Simulation summary

## Nb8Ir (Fmmm)
r2SCAN results
energy of formation: -0.20 eV/atom

## ScNbNi2Sn2 (I-42d)
r2SCAN+rVV10 results
energy of formation: -0.61 eV/atom

## chromium diphosphide (P63/mmc)
PBEsol results
energy of formation: -0.42 eV/atom

## ErOsB4 (Pbam)
r2SCAN results
energy of formation: -0.66 eV/atom

## Sr5Ga2Sn (I4/mcm)
r2SCAN results
energy of formation: -0.53 eV/atom

## Cd3PI3 (Pm)
PET-MAD-S 1.6+D3(BJ) (machine-learned potential) results
energy of formation: -0.67 eV/atom

## C15H13NO3 (P-1)
r2SCAN+rVV10 results
energy of formation: -0.20 eV/atom

## C17H12N2 (P-1)
r2SCAN+rVV10 results
energy of formation: 0.06 eV/atom